* Na2AgPuBr6 [P2_1/c]: r²SCAN+U formation energy -1.59 eV per atom
* Tl2CaHgF6 [P-1]: r2SCAN meta-GGA electron density of states mass 0.86 m_e, effective density of conduction states at 300 K 2e+19 per cm³, distance to the next conduction band 1.75 eV, hole mass 3.1 m_e, hole density of states mass 3.4 m_e, effective density of valence states at 300 K 1.6e+20 per cm³